Computed values

crystal & symmetry & functional & unit cell volume [Å³] & number of atoms in the cell & volume per atom [Å³] \\
\hline
Ga₄TeSeS₂ & Cm & r2SCAN+D3(BJ) & 399.0 & 16 & 24.94 \\